Crystal & Symmetry & Theory & RPA underestimate of E_coh [eV atom⁻¹] \\
\hline
antimony selenobromide & #62 & derived from diffusion Monte Carlo on cohesion (with LDA's fixed nodes) and from the RPA on formation and cohesion (on r²SCAN's orbitals) & 0.10 \\